{"compound": "Pd12Ca2Si7", "space_group": "P-3", "method": "DFT-r2SCAN", "L* (CIELAB colour)": 77, "CIELAB a* (+ red, − green)": 3, "CIELAB b*": 1, "CIELAB chroma C*": 3}
{"compound": "Ca3Mn2Si4O14", "space_group": "C2/c", "method": "r2SCAN+U", "Mn 3d orbital occupancy per atom": 4.9, "occupied Mn 3d band center relative to the valence band maximum [eV]": -3.26, "Si 3p orbital occupancy per atom": 0.9, "occupied Si 3p band center relative to the valence band maximum [eV]": -5.61, "O 2p orbital occupancy per atom": 5.2, "occupied O 2p band center relative to the valence band maximum [eV]": -3.72}
{"compound": "PdCaP", "space_group": "P63/mmc", "system": "(10-10) biaxial strain, ε∥ = +2%, ε⊥ = 0", "method": "DFT-r2SCAN", "average nearest-neighbor distance [Å]": 2.628, "shortest Ca nearest-neighbour distance [Å]": 3.162, "longest Ca–X distance (X = first-shell neighbor) [Å]": 3.205}
{"compound": "SnFe2LaO6", "space_group": "P1", "method": "r2SCAN+U", "effective density of states in the valence band at 300 K [cm^-3]": 5.8e+20, "energy offset ΔE to the next same-spin valence band [eV]": 1.28, "depth of the opposite-spin valence-band top below the VBM [eV]": 1.06}
{"compound": "UBi2Na3Se6", "space_group": "C2/m", "method": "r2SCAN+rVV10", "electron effective mass m* [m_e]": 0.65}
{"compound": "cubic perovskite BaNbO3", "space_group": "Pm-3m", "method": "DFT-r2SCAN", "electron–phonon coupling constant λ": 0.20, "relative contribution of the three lowest phonon branches to λ [%]": 15, "superconducting critical temperature Tc [K]": 0.00, "anisotropic superconducting transition temperature [K]": 0.00, "phonon-enhanced Sommerfeld coefficient [mJ/(K² mol of formula units)]": 3.5, "total density of states at EF (spin up + spin down) [per eV per atom]": 0.25}
{"compound": "ordered TiIn0.8Ga0.2(110) slab", "space_group": "P4/mmm", "system": "4.1-Å-thick slab", "method": "DFT-r2SCAN", "E_vac − EF [eV]": 4.2}
{"compound": "Ag9Mg3Sr", "space_group": "C2/m", "method": "DFT-r2SCAN", "unscreened Drude ħω_p [eV]": 5.70, "minimum Drude plasma frequency over polarization directions [eV]": 5.47, "lowest volume plasmon energy Ep [eV]": 7.74, "localized surface plasmon resonance quality factor −ε1/ε2 at 633 nm": 2.6, "percentage of solar radiation absorbed by an opaque slab [%]": 16, "visible light transmission (VLT) through a 10 nm film [%]": 38}
{"compound": "CoCeTlF6", "space_group": "P-31c", "method": "r2SCAN+U", "spontaneous magnetization [T]": 0.27}
{"compound": "AlInAg2Se4", "space_group": "I-4", "system": "magnesium atom occupying an aluminum lattice site (Mg_Al)", "method": "r2SCAN+rVV10 with HSE06 band edges", "(0/-) defect level above the top of the valence band [eV]": 0.11, "(0/-) defect level below the bottom of the conduction band [eV]": 1.49}
{"compound": "ZnPd6Y", "space_group": "P4/mmm", "method": "DFT-r2SCAN", "remark": "metallic, and in good metals electrons carry most of the heat", "electronic thermal conductivity LσT at 300 K (Wiedemann–Franz) [W m-1 K-1]": 27, "bulk-to-shear modulus ratio": 3.73, "longitudinal sound velocity [km s⁻¹]": 4.43, "shear-wave speed cs [km s⁻¹]": 1.97, "Debye sound velocity vD [km s⁻¹]": 2.22, "θD [K]": 263, "glass limit of κ_lat [W m-1 K-1]": 0.74}
{"compound": "PtPd3Ni3", "space_group": "R-3", "method": "DFT-r2SCAN", "magnitude of the Ni spin magnetic moment with spin-orbit coupling [μB]": 1.00, "magnitude of the Pd spin magnetic moment with spin-orbit coupling [μB]": 0.25, "magnitude of the Pt spin magnetic moment with spin-orbit coupling [μB]": 0.36, "total spin magnetic moment with spin-orbit coupling [μB per formula unit]": 3.84}
{"compound": "InTlSeI6", "space_group": "I-4", "method": "DFT-PBEsol", "electron effective mass m* [m_e]": 0.68}
{"compound": "Ta3Ti5Ra3NaO21", "space_group": "Cmc21", "method": "Boltzmann equation in r2SCAN", "ratio of coherence conductivity κc to total lattice thermal conductivity κL at 300 K (BTE with the r2SCAN functional) [%]": 60.19, "mean ratio of phonon line width to phonon frequency at 300 K (DFT-BTE, r2SCAN) [%]": 6.38}
{"compound": "Pd2Y7Se2", "space_group": "Imm2", "method": "DFT-r2SCAN", "palladium site moment [μB]": 0.04}
{"compound": "SiTe", "space_group": "Cmc21", "system": "ε_biax = -1% in the (010) plane", "method": "HLE17", "computed Eg [eV]": 0.6, "measured": "unstrained SiTe (amorphous): optical gap 1.24 eV (mobility edge to mobility edge transition, pump-probe reflectivity)"}
{"compound": "Au2LaSrGe2", "space_group": "Imm2", "method": "DFT-r2SCAN", "hyperbolic bandwidth [eV]": 0.00, "average interband ε₂ between 800 and 2500 nm": 25}
{"compound": "Pd3NaH2", "space_group": "Cmmm", "method": "DFT-r2SCAN", "average Bader volume per Na atom [Å3]": 7.9, "average Bader volume per Pd atom [Å3]": 18.0, "average Bader volume per H atom [Å3]": 3.3}
{"compound": "Cd3S2Se", "space_group": "P63mc", "method": "DFT-HSE06", "computed minimum vertical band gap [eV]": 1.758}
{"compound": "Y2Pt8B", "space_group": "Amm2", "method": "DFT-r2SCAN", "remark": "metallic, and in good metals electrons carry most of the heat", "bulk-to-shear modulus ratio": 3.01, "longitudinal sound velocity [km s⁻¹]": 4.16, "shear-wave speed cs [km s⁻¹]": 1.99, "Debye sound velocity vD [km s⁻¹]": 2.24, "θD [K]": 259, "glass limit of κ_lat [W m-1 K-1]": 0.68}
{"compound": "IrNdBa2O6", "space_group": "Fm-3m", "method": "DFT-r2SCAN", "plasma frequency [eV]": 1.88, "rms Fermi velocity ⟨v_F²⟩^(1/2) [×10⁵ m/s]": 2.63, "resistivity–mean free path product (ρλ) [×10⁻¹⁶ Ω m²]": 38.5, "spin polarization P of the electric current [%]": -100}
{"compound": "YWN3", "space_group": "Ama2", "method": "evGW0@PBEsol", "computed Eg [eV]": 2.5}
{"compound": "TiZrHfS6", "space_group": "P3m1", "method": "rVV10", "lowest optical-branch frequency at the BZ center (negative for an imaginary mode) [cm^-1]": -83.29}
{"compound": "WTaMnO6", "space_group": "P42nm", "method": "r2SCAN+U and HSE06", "remark": "signs depend on the cell's orientation", "piezoelectric tensor component e15 [C/m²]": 0.19, "piezoelectric tensor component e31 [C/m²]": -0.65, "piezoelectric tensor component e33 [C/m²]": -0.16}
{"compound": "TaPt9Cu2", "space_group": "P4/mmm", "method": "DFT-r2SCAN", "reflectance at 450 nm [%]": 63, "reflectance at 550 nm [%]": 68, "reflectance at 633 nm [%]": 67, "reflectance at 650 nm [%]": 67}
{"compound": "TiCu2Al", "space_group": "P63/mmc", "system": "(10-10) surface, 7.1 Å film", "method": "DFT (LDA)", "average DOS within approximately ±0.2 eV of the Fermi level [states/eV per atom]": 0.831}
{"compound": "Sn4CdZnO6", "space_group": "Pm", "method": "DFT-PBEsol", "volume per atom [Å^3/atom]": 18}
{"compound": "Zr5Hf2C7", "space_group": "R-3m", "system": "neutral carbon vacancy (V_C) (site 2 of 4), 42-atom supercell, elemental reference states", "method": "DFT-HSE06", "remark": "doubtful: it includes the strain energy of another functional's geometry", "defect formation enthalpy ΔHf [eV]": 0.7}
{"compound": "YSc5Ni6", "space_group": "Cmmm", "method": "DFT-r2SCAN", "L* (CIELAB colour)": 66, "CIELAB a* (+ red, − green)": 4, "CIELAB b*": -3, "CIELAB chroma C*": 5}
{"compound": "rutile SnO2", "system": "hydrogen–tantalum defect pair (H_i–Ta_Sn)", "method": "PBE0", "binding energy of the complex (Ta_Sn^{+} + H_i^{+} -> (Ta_Sn-H_i)^{2+}, > 0 is attractive) [eV]": -0.32}
{"compound": "MnRuP", "space_group": "Amm2", "method": "DFT-r2SCAN", "volume per atom [Å^3/atom]": 13}
{"compound": "AgNb(PO4)2", "space_group": "C2/m", "method": "DFT-r2SCAN", "energy above the convex hull [meV/atom]": 16, "E_coh [eV atom⁻¹]": 5.50, "crystal density [g/cc]": 3.59}